First-principles data

NbSn2 (Fddd) / r²SCAN / resistivity rise at 300 K 0.34 % per K / resistivity at 77 K 30 μΩ cm / resistivity of 8nm wire along best of three axes at 300 K 130 μΩ cm / current weighted mean free path at 300 K 2.3 nm / Drude lifetime at 300 K 3.5 fs / electronic thermal conductivity by Wiedemann Franz at 300 K 5.6 W/(m K)
La3YLu2O9 (P3m1) / r²SCAN / volume 14.7 Å³ per atom
LiDyRhSb (F-43m, cubic) / r²SCAN / electron density of states mass 1.4 m_e / effective density of conduction states at 300 K 4.1e+19 per cm³ / distance to the next conduction band 0.79 eV / hole mass 0.32 m_e / hole density of states mass 1.9 m_e / effective density of valence states at 300 K 6.5e+19 per cm³
Ti3V3Sb2 (Pmm2, orthorhombic) / r²SCAN / volume 16.5 Å³ per atom
shcherbinaite (V2O5), Si_V / r2SCAN+rVV10 with HSE06 band edges / zero phonon line (hole capture at charge -1) 1.94 eV / classical barrier to nonradiative capture (hole capture at charge -1) 0.23 eV
NH4La(C2O4)(SO4)·H2O (P21/c, monoclinic) / r2SCAN+rVV10 / quadrupole coupling size (La) 32.6 MHz / highest NQR line (La) 6.96 MHz / field gradient Vzz (S) -1.10 ×10²¹ V/m² / field gradient's asymmetry (S) 0.65 / quadrupole coupling size (S) 1.85 MHz / highest NQR line (S) 0.989 MHz
ZrTe (10-10)/As2S3 (010), coincidence cell 2 / r2SCAN+rVV10 with HSE06 band edges (remark: this method failed a lab check: a barrier's change between two metals on one substrate) / electron barrier 1.14 eV / hole barrier 1.57 eV
Sr2Rh5Ge4 (Fmmm, orthorhombic) / r²SCAN / interband ε2 (3 eV) 9.3 / interband ε2 (5 eV) 6.1
γ-Ca2GeO4, at 300 kelvin / r²SCAN / cubic forces at classical thermal displacements percent of harmonic 16 / four phonon percent of heat carrying phonons scattering 3 / tunnelling percent of conductivity 5
La3Y2Mg3 (Immm, orthorhombic) / r²SCAN / site moments (Y) 0.09 μB
Sr3ScZr2As6 (C2/m, monoclinic) / r2SCAN+rVV10 / unscreened plasma energy of free electrons 2.59 eV / least unscreened plasma energy over polarisations 2.01 eV / lowest plasmon 15.53 eV / sunlight absorbed by an opaque piece 61 % / daylight through a 10 nm film 41 % / width of hyperbolic range 0.00 eV
La4IrSn8 (Pmm2, orthorhombic) / r²SCAN / electrons per atom (filled shells, Sn 5s) 1.4 / band centre from the Fermi level (filled shells, Sn 5s) -7.03 eV / electrons per atom (filled shells, Sn 5p) 2.6 / band centre from the Fermi level (filled shells, Sn 5p) -2.15 eV
K2PaF7 (C2/c, monoclinic) / r²SCAN / electronic permittivity by r2SCAN 2.40
MnNiZn (Imm2, orthorhombic) / r²SCAN / absorption of a small sphere in water (400 to 700 nm) 14 μm²/μm³ / absorption of a small sphere in water (700 to 1350 nm) 9.0 μm²/μm³
DyNi4As2 (P42/mnm, tetragonal) / r²SCAN / plasma energy (a) 2.4 eV / plasma energy (c) 3.6 eV
Cs2SrI2Cl2 (I4/mmm, tetragonal) / r2SCAN+rVV10 / hole mass (in the ab plane) 2.4 m_e / hole mass (along c) 6.5 m_e